DFT results

compound, symmetry, functional, CV at 50 K [J/(mol K)], CV at 100 K [J/(mol K)], CV at 200 K [J/(mol K)], CV at 298 K [J/(mol K)], CV at 600 K [J/(mol K)], CV at 1000 K [J/(mol K)]
Gd2HfO5, C2/c, r2SCAN meta-GGA, 35.2, 78.4, 134.4, 161.6, 188.0, 195.2
CrBiSe3, "P2_1/m, no. 11", r2SCAN+rVV10, 46.0, 88.0, 113.0, 119.0, 123.5, 124.0
Rb3Sc3HfSe8, R-3m, r2SCAN+rVV10, 142, 268, 340, 358, 370, 372
PdCoAgO4, "Imma, no. 74", r2SCAN+U, 20.3, 46.9, 97.3, 128.8, 160.3, 169.4
zinc orthoarsenite (Zn3As2O6), "Pbam, no. 55", r2SCAN meta-GGA, 52, 109, 176, 213, 254, 267
Bi2Te2S, "R3m, no. 160", r2SCAN+rVV10, 68.5, 102.5, 118.5, 121.5, 124.0, 124.5
Ba2TeF2, I4/mmm, r2SCAN+rVV10, 49.0, 86.5, 111.5, 118.5, 123.0, 124.0
antiperovskite ZnMn3N, "Pm-3m, no. 221", r2SCAN meta-GGA, 21.0, 59.0, 92.5, 106.5, 119.0, 122.5
NaNd2OsO6, P21/c, r2SCAN meta-GGA, 37, 89, 162, 199, 234, 244
ordered CaHf0.5Zr0.5N2, "P2/m, no. 10", r2SCAN meta-GGA, 9.2, 30.4, 62.8, 78.8, 93.6, 97.6
Cu3CaBa2F14, "C2/c, no. 15", r2SCAN meta-GGA, 90, 220, 370, 430, 480, 492
TiScLa2O6, "P2_1/c, no. 14", r2SCAN+U, 33, 87, 167, 203, 236, 244
Ba6Os2ON6, R-3, r2SCAN meta-GGA, 132, 228, 300, 328, 360, 369
CaCu5-type Fe5Y, -, r2SCAN meta-GGA, 35.4, 90.0, 129.6, 139.8, 147.0, 148.8
Ni4La3Ge4, "Immm, no. 71", r2SCAN meta-GGA, 104, 197, 251, 263, 272, 273
Co7Ti4Ge6, "Im-3m, no. 229", r2SCAN meta-GGA, 70, 218, 348, 388, 415, 420